Calculated properties

Compound & Symmetry & Case & Theory & Remark & Result \\
\hline
lithium magnesium hydride LiMgH3 & No. 148 & (11-20) surface plane, 9.9 Å film & WC & - & theoretical band gap 3.21 eV \\
intermetallic SrAgPt2Sn & No. 119 & on the lattice of SrMgPt2Sn & SCAN & - & electronic DOS in a window of about ±0.2 eV centered on the Fermi energy 0.458 states/eV per atom \\
intermetallic Pt3PdNi7 & No. 1 & neutral nickel antisite on the platinum site (Ni(Pt)) (site 1 of 3), 33-atom cell, from the pure elements & PET-OMat-S (machine-learned potential) & - & defect formation enthalpy ΔH_f 0.31 eV \\
Hf3Al/ZrO2 interface & - & - & r2SCAN & a learned potential made the glass; this method failed a lab check: effective work function on HfO₂ & effective work function 3.707 eV \\
Ba2AsN2 & No. 12 & - & r²SCAN+rVV10 shifted to the HSE06 gap & - & long-wavelength index of refraction 3.02; electronic dielectric constant 9.13; refractive index at 589 nm 3.03; optical birefringence (λ → ∞) 0.499; double refraction for 589 nm light 1.454; direct absorption onset at α = 1 μm⁻¹ 1.28 eV \\
intermetallic Ir2Pb & No. 62 & on the lattice of Ir2Sn & N12 & - & electronic DOS in a window of about ±0.4 eV centered on the Fermi energy 0.586 states/eV per atom \\
intermetallic Ti3Ru4Ga & No. 166 & - & r2SCAN & metallic, and in good metals electrons carry most of the heat & B/G 2.18; longitudinal sound velocity v_L 6.40 km/s; shear sound velocity 3.42 km/s; average sound speed v_avg 3.82 km/s; characteristic Debye temperature Θ 470 K; glass limit of κ_lat 1.3 W/(m K) \\
Ga6PSb5 & No. 25 & - & r2SCAN & - & softest optical mode frequency at q = 0 (negative if unstable) 46.81 cm⁻¹; directionally averaged lattice thermal conductivity κ_L at 300 K 17.74 W/(m K); directionally averaged lattice thermal conductivity at 300 K without isotope scattering 18.06 W/(m K) \\
zirconium iron silicide ZrFe4Si2 & No. 58 & (0 1 0) surface plane, terminated by Zr over Fe & r2SCAN & - & work function Φ 3.52 eV \\
CaVO3 & C2/c & - & r²SCAN+U & has imaginary modes; may be too low, without LO-TO splitting & ω_max 789 cm⁻¹ \\
CH7CuN9 & C2/c & - & r²SCAN+rVV10 & - & EFG tensor eigenvalue V_zz for Cu -11.7 ×10²¹ V/m²; EFG asymmetry parameter η at the Cu site 0.10; magnitude of the Cu quadrupole coupling constant 62.0 MHz; highest-frequency Cu NQR line 31.1 MHz; EFG tensor eigenvalue V_zz for C -2.12 ×10²¹ V/m²; EFG asymmetry parameter η at the C site 0.74 \\
yttrium bismuth nickel oxide YBi2NiO6 & No. 146 & - & HSE06 & - & size of the largest magnetic moment inside any nickel atomic sphere 1.76 μB; size of the largest magnetic moment inside any oxygen atomic sphere 0.20 μB; size of the largest magnetic moment inside any bismuth atomic sphere 0.11 μB \\